{"formula": "elpasolite Cs₂NaEuF₆", "xc": "DFT-PBEsol", "energy to promote an f electron to empty band states (Hubbard-I limit) [eV]": 9.0}